Calculated properties

Formula, Space group, System, Functional, Remark, Change of net moment [μB]
ordered Hf₀.₅Zr₀.₅O₂, "P2₁, no. 4", "neutral v_Hf, Hf-rich", DFT-r2SCAN, -, 0.0
Sr4Fe4O11, Cmmm, "neutral Sr vacancy, site 2b at 0.5 0 0, Sr-rich", r2SCAN+U, -, 0.0
Ti₄O₅, "I4/m, no. 87", "neutral v_Ti, Ti-rich", r2SCAN+U, -, 2
Mg₃Ta₂O₈, "Cmce, no. 64", "neutral v_Mg, site 8e at 0.25 0.13 0.25, Mg-rich", DFT-r2SCAN, -, 0.0
ordered Mg₀.₅Zn₀.₅S, "P4̄m2, no. 115", "neutral v_Zn, Zn-rich", DFT-r2SCAN, -, 0.0
wolframite-type MnMoO₄, -, "neutral v_O, site 4g at 0.29 0.4 0.05, O-rich", r2SCAN+U, -, 0.0
CaMoSiO₅, "C2/c, no. 15", "neutral v_Si, Si-rich", r2SCAN+U, -, 0.0
β-AgGaO₂, -, "neutral v_Ga, Ga-rich", DFT-r2SCAN, ends as Ag on Ga's site beside a vacancy of Ag, 1
ordered Ba₀.₂₅Sr₀.₇₅TiO₃, "P4/mmm, no. 123", "neutral v_Ti, site 2h at 0.5 0.5 0.13, Ti-rich", DFT-r2SCAN, -, 0.0
Ba3WN4, Pbca, "neutral W vacancy, W-rich", DFT-r2SCAN, -, 0.0
CdS, "P6₃mc, no. 186", "neutral v_Cd, site 2b at 1/3 2/3 0.25, Cd-rich", r2SCAN+rVV10, -, 0.0
Y6Ge3S14, P3, "neutral Ge vacancy, site 1c at 2/3 1/3 0.22, Ge-rich", DFT-r2SCAN, -, 0.0
ZrS₃, "Cmcm, no. 63", "neutral v_Zr, Zr-rich", r2SCAN+rVV10, ends as S on Zr's site beside a vacancy of S, 0.0
orthorhombic perovskite CaVO₃, -, "neutral Va_V, V-rich", r2SCAN+U, -, 3
PbTi₃O₇, "P2₁/m, no. 11", "neutral v_Pb, Pb-rich", DFT-r2SCAN, -, 0.0